Within MACE-MPA-0 (machine-learned potential), CuRuMoW (Pmm2) is found to have a cell volume V of 57.90 Å³ and a number of formula units Z of 1.

CrPt6Mn (P4/mmm) was studied in PET-OMat-S (machine-learned potential), where its unit cell volume equals 120.1 Å³, its number of atoms in the cell equals 8 and its volume per atom equals 15.01 Å³.

ScBiO3 (P21/c) was studied in r2SCAN+rVV10, where its unit-cell volume equals 275.1 Å³ and its number of atoms in the cell equals 20.

Within r2SCAN+U, Rh3NiSr4O12 (Im-3m) is found to have a unit cell volume of 486.8 Å³, a number of atoms in the cell of 40 and a volume per atom of 12.17 Å³.

Within MACE-MPA-0 (machine-learned potential), Ni2PdFe (Pmm2) is found to have a unit cell volume of 99.60 Å³ and a number of formula units Z of 2.

Within DFT-PBEsol, InRh2Y2 (Immm) is found to have a cell volume (10 atoms) of 206.9 Å³.

Al5BP6 (P3m1) was studied in LAK, where its unit-cell volume equals 232.5 Å³ and its number of formula units Z equals 1.

CdPb2S3 (Immm) was studied in SevenNet-l3i5 (machine-learned potential), where its unit-cell volume (Z = 2) equals 299.3 Å³.

Within SevenNet-0 (machine-learned potential), Ni6AlSi (P4/mmm) is found to have a unit-cell volume (8 atoms) of 87.84 Å³.

Within DFT-PBEsol, phi-In2Ag is found to have a volume of the conventional unit cell of 261.3 Å³ and a number of atoms in the cell of 12.

CoMo2Ti3 (P4/mmm) was studied in DFT-PBEsol, where its unit cell volume (Z = 1) equals 86.63 Å³.

Within SevenNet-0 (machine-learned potential), RuAl2 (I4/mmm) is found to have a conventional cell volume of 84.50 Å³, a number of atoms in the cell of 6 and a volume per atom of 14.08 Å³.